First-principles data

| formula | symmetry | functional | remark | result |
|---|---|---|---|---|
| Sc5Pt3 | P6_3/mcm, No. 193 | r2SCAN+rVV10 | - | net magnetic moment 0.00 μB/formula unit |
| Zr5In3 | P6_3/mcm, No. 193 | DFT (r2SCAN) | - | net magnetic moment 0.00 μB/formula unit |
| CaY2Ag2O5 | Pmmn, No. 59 | DFT (r2SCAN) | - | net moment per formula unit 0.00 μB |
| Fe2Co3Au3 | Pmmm | DFT-PBEsol | another spin order may be lower | total magnetic moment 11.00 μB/formula unit |
| Cu4Co8Sn3Si | R-3m, No. 166 | DFT (r2SCAN) | another spin order may be lower | total magnetic moment 7.69 μB per formula unit |
| PbBi2Se4 | R-3m, No. 166 | HSE06+D3 | - | total magnetic moment per formula unit 0.00 μB |
| hexagonal FeTe | P63/mmc | r2SCAN-L | other calculations of this phase find no net moment | magnetic moment 2.31 μB/formula unit |
| Na3WN3 | Cc, No. 9 | DFT (r2SCAN) | - | net magnetic moment per formula unit 0.00 μB |
| V2S5 | C2/c | DFT (r2SCAN) | another spin order may be lower | total spin moment 4.00 μB per formula unit |
| Tm5Rh4Ge10 | P4/mbm, No. 127 | DFT (r2SCAN) | 4f moments left out | net magnetic moment 0.00 μB/formula unit |
| Ba3FeTiN4 | P4/nmm | DFT (r2SCAN) | the magnetic order is undecided | net magnetic moment per formula unit 0.00 μB |
| CoAu5 | P4/mmm | PBEsol+SOC | other calculations of this phase find no net moment | net magnetic moment 1.80 μB per formula unit |
| UCdNAs | R-3m, No. 166 | HISS | another spin order may be lower | total magnetic moment per formula unit 1.06 μB |
| Rh2Cu3 | I4/mmm | rev-vdW-DF2+SOC | doubtful; another spin order may be lower | net magnetic moment 0.85 μB/formula unit |
| TiGeTe | P4/nmm, No. 129 | r2SCAN+rVV10 | - | net magnetic moment 0.00 μB per formula unit |
| Sc2CBr2 | P-3m1 | r2SCAN+rVV10 | - | magnetic moment 0.00 μB/formula unit |
| BiMg2VO6 | Pnma, No. 62 | hybrid DFT (HSE06) | - | total magnetic moment 0.00 μB per formula unit |
| Ni2VTaO6 | R3, No. 146 | AM05 | another spin order may be lower | total magnetic moment per formula unit 1.81 μB |
| Gd16VSi7O40 | P1 | DFT (r2SCAN) | the magnetic order is undecided | magnetic moment 1.00 μB per formula unit |
| RhPtNiGa | F-43m, No. 216 | DFT (LDA) | another spin order may be lower | magnetic moment per formula unit 0.78 μB |
| Mg6VO8 | Fm-3m, No. 225 | r2SCAN+U | the magnetic order is undecided | total spin moment per formula unit 1.00 μB |
| Cr3Si | Fm-3m | r2SCAN+rVV10 | doubtful; another spin order may be lower | net magnetic moment 2.0 μB/formula unit |
| NbGeAs | P4/nmm | DFT (r2SCAN) | - | total spin moment 0.00 μB/formula unit |
| chalcopyrite-type CuPN2 | - | r2SCAN+rVV10 | - | total spin moment 0.00 μB per formula unit |
| FeO | I4/mmm | r2SCAN+SOC | not the ground state | magnetic moment per formula unit 0.00 μB |
| Ba2MoSnAs4 | P4_2/mcm, No. 132 | DFT (r2SCAN) | - | total spin moment per formula unit 0.00 μB |
| WCo4Al3 | I4/mmm, No. 139 | DFT (r2SCAN) | another spin order may be lower | magnetic moment per formula unit 3.07 μB |
| VFeCoGa | F-43m, No. 216 | DFT-PBEsol | other calculations of this phase find no net moment | total spin moment per formula unit 0.97 μB |
| Ir2Si3 | Pca2_1, No. 29 | DFT (r2SCAN) | - | net magnetic moment 0.00 μB per formula unit |
| LuHCl | R-3m, No. 166 | vdW-DF3-opt2 | - | magnetic moment per formula unit 0.00 μB |
| BiAlO3 | R-3 | r2SCAN+rVV10 | - | net magnetic moment 0.00 μB per formula unit |
| hexagonal YSi2 | - | DFT-PBEsol | - | net magnetic moment 0.00 μB/formula unit |